Simulation summary

Formula & Symmetry & System & Functional & Remark & Result \\
\hline
zinc-blende gallium arsenide & - & Si–Si defect pair (Si_Ga–Si_As) & hybrid DFT (HSE06) & - & association energy for p-type limit, E_F = E_v (positive means attraction) 0.61 eV; association energy for E_F = E_v + E_g/2 (positive means attraction) 0.61 eV; association energy for n-type limit, E_F = E_c (positive means attraction) 0.61 eV; association energy for neutral pair from neutral constituents (positive means attraction) 1.96 eV \\
Mg6In2Al & C2/c & - & DFT (r2SCAN) & - & main component V_zz of the EFG tensor at In -4.25 ×10²¹ V/m²; indium electric field gradient (EFG) asymmetry parameter 0.96; In NQCC (absolute value) 79.3 MHz; highest-frequency In NQR line 12.2 MHz; main component V_zz of the EFG tensor at Al -0.67 ×10²¹ V/m²; aluminum electric field gradient (EFG) asymmetry parameter 0.40 \\
Au7Al & P-1 & - & DFT (r2SCAN) & - & density of states N(E) averaged over approximately E_F ± 0.2 eV 0.261 states/eV per atom \\
C16H14N2O4 & P-1 & - & r²SCAN+rVV10 & - & shortest H–O distance 1.05 Å; shortest C–H distance 1.08 Å; shortest C–O distance 1.23 Å; shortest C–N distance 1.33 Å; nearest-neighbour C–C distance 1.34 Å \\
MgCu5Au7 & Imm2, no. 44 & - & DFT (r2SCAN) & - & average interband dielectric loss factor ε″ over the 800–2500 nm band 38 \\
Y6Co2Ga & Immm, no. 71 & - & DFT (r2SCAN) & - & total magnetic moment per atom 0.00 μB/atom \\
PdGeS3 & C2/m & at 300 K & r²SCAN+rVV10 & - & κ_L 16 W/mK; isotopically pure lattice thermal conductivity 18 W/mK; phonon thermal conductivity κ_ph in grains of size 100 nm 9.4 W/mK; phononic thermal diffusivity 9.6 mm²/s; C_V 1.71 MJ/(m³ K); anharmonic phonon line width in % of frequency (heat-capacity-weighted average) 0.60 \\
HfTi2InB & P4/mmm & - & DFT (r2SCAN) & - & total magnetic moment per atom 0.00 μB/atom \\
MnPd2Cu & P4/mmm, no. 123 & - & DFT (r2SCAN) & - & modulus of rigidity 57.8 GPa; Young's modulus of elasticity 154 GPa; Poisson coefficient 0.34; ρ 9.82 g/cm3; incompressibility K 156 GPa; A^U 2.2 \\
La12Ni6Sb & Im-3, no. 204 & - & DFT (r2SCAN) & - & ρ 6.61 g/cm3 \\
MnRhIr3 & Cm, no. 8 & - & DFT (r2SCAN) & - & elastic stiffness C46 4.5 GPa \\
CaC6 & R-3m, no. 166 & electron carriers & r²SCAN+SOC & The undoped crystal's own electrons and holes change the coefficient by 10 μV/K or more up to 10²⁰ per cm³ at 300 K, up to 10²¹ at 600 K and up to 10²¹ at 900 K, and the second set's often at heavier doping and lower temperature too. Those values hang on the overlap, and on giving electrons and holes the same relaxation time. r2SCAN can close a real gap. HSE06 gives these bands no gap & Seebeck coefficient at 600 K and a carrier concentration of 1e+18 cm⁻³ -3 μV/K; Seebeck coefficient at 600 K and a carrier concentration of 1e+19 cm⁻³ -3 μV/K; Seebeck coefficient at 600 K and a carrier concentration of 1e+20 cm⁻³ -3 μV/K; Seebeck coefficient at 600 K and a carrier concentration of 1e+21 cm⁻³ -3 μV/K \\